DFT results

| Formula | Symmetry | Case | Theory | Remark | Result |
|---|---|---|---|---|---|
| Ir4 Nb5 Pd1 | P4/mmm | ε_[001] = +1%, uniaxial | r2SCAN | - | volume per atom 16.0 A^3/atom |
| Bi3 O5 (310) surface | C2/m | top layer Bi, then 2 O | r2SCAN | - | work function φ 4.43 eV |
| Co2 N1 V4 | Fd3̄m | - | r2SCAN | - | electron occupation of the 3d subshell per vanadium atom 3.9; EF-referenced center of mass of the occupied V 3d partial DOS -2.27 eV; electron occupation of the 3d subshell per cobalt atom 7.8; EF-referenced center of mass of the occupied Co 3d partial DOS -2.55 eV; electron occupation of the 2p subshell per nitrogen atom 4.1; EF-referenced center of mass of the occupied N 2p partial DOS -6.14 eV |
| Mo1 W3 | Fm3̄m | - | PBEsol + SOC | - | resistivity temperature coefficient α at room temperature 0.37 % per K; ρ(77 K) 0.83 μΩ-cm; resistivity of a 8 nm nanowire along the most favorable of the three axes at room temperature 18 μΩ-cm; current-weighted MFP at room temperature 15 nm; Drude lifetime τD at room temperature 16 fs; electron thermal conductivity ke at room temperature (WF law) 110 W/m-K |
| Bi2 Cs1 Rb1 Sn2 | P3m1 | - | r2SCAN | - | Eg (r2SCAN, no SOC) 0.18 eV |
| In3 S4 Sb1 | C2/m | - | r²SCAN+rVV10 | - | volume per atom 26.2 A^3/atom |
| hexagonal Li₃P | - | S incorporated on the P sublattice (SP), at the allowed chemical potentials that minimize its formation energy | r²SCAN with HSE06 band edges | - | energy of defect formation with the Fermi level at the gap centre -0.30 eV |
| Al1 Ca1 Rh1 Si2 | I4̄m2 | - | r2SCAN | - | highest zero-field quadrupole resonance frequency of the Al nuclei 0.184 MHz; Vzz at the Si nucleus 1.20 ×10²¹ V/m²; ηQ(Si) 0.68 |
| Au2 Ir3 | R3̄m | - | TM | - | density of states within about 0.2 eV of the Fermi energy 1.026 states/eV per atom |
| YZr2N3 | P-3m1 | spin-orbit: if heavy | r2SCAN | - | ω_log (r2SCAN, with any SOC correction) 32.2 meV; clean-limit λL (r2SCAN, SOC-corrected where applicable) 41 nm; ξ0 (clean limit, r2SCAN + any SOC correction) 113 nm; superconducting gap variation across the Fermi surface (r2SCAN, SOC-corrected where applicable) 46 %; λ⟨ω²⟩ (r2SCAN, with any SOC correction) 1007 meV² |
| Ag1 Ca5 In4 | P4/mmm | - | r2SCAN | - | volume per atom 27.6 A^3/atom |
| LiInS2 | Pmn21 | - | PBEsol | doubtful | hole effective mass (harmonic mean over directions) 1.181 m_0 |